First-principles data

## BaMgIrAl2 (P4/mmm)
r²SCAN results
states at Fermi level with spin-orbit coupling: 0.33 per eV per atom

## Co-Be compound CoBe2 (I4/mmm)
r²SCAN results
formation energy: -0.2 eV per atom

## Sr3Sc2O5Te (P4/mmm)
r²SCAN results
bulk modulus: 89 GPa

## Ca-Ni-Rh-Ga compound Ca2NiRh3Ga4 (P-4m2)
r²SCAN results
reflectance (450 nm): 55 %
reflectance (550 nm): 61 %
reflectance (633 nm): 65 %
reflectance (650 nm): 66 %

## hexagonal Pd2Ge(10-11) deposited on rhombohedral AgScO2(01-12)
r2SCAN+rVV10 with HSE06 band edges results
remark: this method failed a lab check: a barrier's change between two metals on one substrate
electron barrier: 1.12 eV
hole barrier: 2.41 eV

## MgZrAuAg (F-43m)
HSE results
lowest optical phonon at the zone centre (negative if imaginary): 81.92 cm⁻¹

## cubic Ir(100) grown on tetragonal AlInAs2(100) [zincblende (110)], lattice match 3
r2SCAN+rVV10 results
remark: this method failed a lab check: work of separation
work of separation: 3.61 J/m²

## Au2B2SeS3 (C2)
r²SCAN results
hole mass (at 6° from a): 0.47 m_e
hole mass (at 6° from the normal to the ab plane): 0.74 m_e
hole mass (along b): 1.1 m_e

## C17H16N4 (Pc)
r2SCAN+rVV10 results
electron effective mass: 6.40 electron masses

## SrB2O4 (Pbcn), Si on B's site, in the growth that favours it most
r2SCAN with HSE06 band edges results
formation energy with Fermi level at valence band top (charge +1): -2.10 eV
formation energy with Fermi level at valence band top (charge 0): 2.57 eV
formation energy with Fermi level at valence band top (charge -1): 6.87 eV

## GeAsP (P1)
r2SCAN+rVV10 results
electrons per atom (filled shells, As 4p): 3.2
band centre from the valence band top (filled shells, As 4p): -3.85 eV
electrons per atom (filled shells, P 3p): 3.4
band centre from the valence band top (filled shells, P 3p): -4.39 eV

## BiAuO2 (bismuth gold oxide) (C2/m)
r2SCAN shifted to the HSE06 gap + SOC results
refractive index at 589 nm (at 8° from a): 2.62
refractive index at 589 nm (nearly perpendicular to the ab plane): 2.79
refractive index at 589 nm (along b): 2.86

## NiTiF6 (nickel titanium fluoride) (Fm-3m)
r2SCAN+U results
electrons per atom (filled shells, Ni 3d): 8.1
band centre from the valence band top (filled shells, Ni 3d): -1.38 eV
electrons per atom (filled shells, Ti 3d): 1.7
band centre from the valence band top (filled shells, Ti 3d): -3.87 eV
electrons per atom (filled shells, F 2p): 5.6
band centre from the valence band top (filled shells, F 2p): -2.78 eV

## CuPuBr5 (copper plutonium bromide) (C2/c)
r2SCAN+U+rVV10 results
mean Bader basin volume (Cu): 15.9 Å³
mean Bader basin volume (Pu): 19.6 Å³
mean Bader basin volume (Br): 38.3 Å³

## Y-Sc compound YSc7 (Fm-3m), neutral interstitial O (O_i), 32-atom simulation cell
LDA results
density of states within about 0.4 eV of the Fermi level: 1.787 states/eV per atom

## Ni6GeSi (P4/mmm)
r²SCAN results
interband ε2 (0.5 eV): 56
interband ε2 (0.75 eV): 41
interband ε2 (1 eV): 38
interband ε2 (1.25 eV): 35
interband ε2 (1.5 eV): 29
interband ε2 (2 eV): 17

## Sr4Ru4O11 (strontium ruthenium oxide) (Pm)
r²SCAN results
mean Bader basin volume (Sr): 15.7 Å³
mean Bader basin volume (Ru): 12.4 Å³
mean Bader basin volume (O): 11.9 Å³

## Sc-Pd-Pt-In compound Sc3Pd2PtIn3 (P-62m)
r²SCAN results
volume: 19 Å³ per atom

## LiAgO (lithium silver oxide) (I4/mmm)
r²SCAN results
density: 5.49 g/cm³
energy above competing phases: -6 meV/atom
cohesive energy: 3.55 eV/atom

## Al6PAs3Sb2 (Pm), Sn substituting for Al (site 2 of 6), 16.7% Sn
TASK results
calculated widest gap near the Fermi level: 0.844 eV
calculated gap between filled and empty levels: 0.000 eV

## Cs2Zn3NpF12 (cesium zinc neptunium fluoride) (R-3m)
r2SCAN+U results
energy above hull: 29 meV/atom
density: 4.92 g/cm³

## C4H5LiO2 (C2/c), (20-1) surface, ending in H (out of H3CO) over HC, H, C, H2CO (out of H3CO) and LiC
r2SCAN+rVV10 results
tensile surface stress averaged over directions: 0.0 N/m

## filled Re3B-type V3PN(100) surface, V3PN termination above V3PN
r²SCAN results
surface energy: 2.4 J/m²

## Ga2AsSb (P1), As-site Sn (Sn_As) (site 2 of 2), substituted fraction x = 1/8
r2SCAN+D3(BJ)-ATM results
calculated widest gap near the Fermi level: 0.347 eV
calculated gap between filled and empty levels: 0.000 eV
measured: undoped GaAs0.5Sb0.5 (alloy, F-43m): band gap 0.81 eV

## CuRhSnS4 (copper rhodium tin sulfide) (Imma)
HSE results
calculated least direct gap: 1.60 eV
calculated band gap with spin-orbit coupling: 1.56 eV
calculated least direct gap with spin-orbit coupling: 1.60 eV

## amorphous In16Te84
r2SCAN+rVV10 results
remark: a learned potential made the glass
density: 5.740 g/cm³
Young's modulus: 20.4 GPa
mean coordination: 2.76
mean bond length: 2.866 Å
formation energy: -0.0526 eV/atom

## MgYZn2Al (I-4m2)
GGA-PBEsol results
volume: 19 Å³ per atom

## non-crystalline B0.51C0.49 (mass density 1.772 g cm⁻³)
r2SCAN+rVV10 results
remark: a learned potential made the glass
harmonic heat capacity (100 K): 0.195 J/(g K)
harmonic heat capacity (150 K): 0.396 J/(g K)
harmonic heat capacity (200 K): 0.612 J/(g K)
harmonic heat capacity (250 K): 0.819 J/(g K)
harmonic heat capacity (300 K): 1.01 J/(g K)
harmonic heat capacity (400 K): 1.31 J/(g K)

## CeTcSi (cerium technetium silicide) (Pnma)
r²SCAN results
electrons per atom (filled shells, Ce 5d): 2.6
band centre from the Fermi level (filled shells, Ce 5d): -2.34 eV
electrons per atom (filled shells, Ce 4f): 1.0
band centre from the Fermi level (filled shells, Ce 4f): -0.86 eV
electrons per atom (filled shells, Tc 4d): 6.2
band centre from the Fermi level (filled shells, Tc 4d): -2.11 eV

## Na2SiO2(OH)2·4H2O (P-1), vacant O site (Va_O)
DD-RSH-CAM results
remark: further charges may be stable
transition level above valence band (+2/0): 4.69 eV
transition level below conduction band (+2/0): 5.08 eV

## TiMoMgC (titanium molybdenum magnesium carbide) (P63mc), lattice fixed to that of TiMoInC
HSE results
calculated band gap: 0.0 eV

## BaCa2MgSi2O8 (P-3m1)
r2SCAN + SOC results
valence spin splitting: 0.00 meV
valence spin splitting coefficient α: 0.00 eV Å
conduction spin splitting: 0.00 meV
conduction spin splitting coefficient α: 0.00 eV Å